First-principles data

Compound & Symmetry & Case & Theory & Result & experiment \\
\hline
C$_{6}$At$_{6}$ & P2$_{1}$/c & - & PET-MAD-S 1.6+D3(BJ) (machine-learned potential) & volume 26.5 Å³ per atom & - \\
Rh3BiH & Pm-3m & - & r2SCAN & incompressibility 200 GPa & - \\
WMoO$_{6}$ & Amm2 & oxygen self-interstitial & r2SCAN with HSE06 band edges & number of unpaired electrons in the +4 charge state 0.00; number of unpaired electrons in the +3 charge state 1; number of unpaired electrons in the +2 charge state 0.00; number of unpaired electrons in the +1 charge state 1; number of unpaired electrons in the 0 charge state 0.00; number of unpaired electrons in the -2 charge state 0.00 & - \\
TiOF$_{2}$ & P4bm & - & r2SCANh & calculated lowest direct bandgap 4.58 eV; volumetric mass density 3.05 g/cm3 & TiOF2 (cubic, Pm-3m): density 3.09 g/cm³ (X-ray diffraction) \\